First-principles data

Sc$_{3}$Zr$_{3}$MnBiSb [P$\bar{6}$] by DFT-PBEsol (remark: doubtful: it relaxed to a cell whose proportions differ from the given one's by over 8%) → density of states within about 0.4 eV of the Fermi level 1.108 states/eV per atom, spin polarisation near the Fermi level 2.87 %, largest spin moment on one atom 0.845 μB, energy of mixing from Sc3Zr3MnSb2 and Sc3Zr3MnBi2 in the P-62m structure 0.382 meV/atom